Computed values

Calculations on Mg<sub>3</sub>STe<sub>2</sub> (space group No. 164) (biaxially strained by +2% in the (10-10) plane, cell otherwise fixed) with HSE06 yield a lowest optical phonon at the zone centre (negative if imaginary) of 36.68 cm⁻¹.